Calculated properties

compound  space group  case  functional  remark  result
Cd5 Li6 S2 Se6  P-4m2  -  r2SCAN meta-GGA  -  incompressibility 45 GPa
fluorite-type NbH2  Fm-3m  -1.2% uniaxial strain parallel to [001]  r2SCAN meta-GGA  -  lowest zone-center optical phonon frequency (negative if imaginary) 1057 cm-1; ab-plane electron-phonon resistivity at 300 K 12.79 μΩ·cm; phonon resistivity ρ_ph parallel to c at T = 300 K 14.08 μΩ·cm; λ_e-ph 0.460; 300 K electron mean free path 6.676 nm
Li2 S4 Si1 Sr1  I-42m  -  r2SCAN meta-GGA  -  ε_elec from r2SCAN 4.30
Hf1 N3 Zr2  I4/mmm  -  MACE-MPA-0 (machine-learned potential)  without LO-TO splitting  highest Γ-point phonon frequency 453 cm-1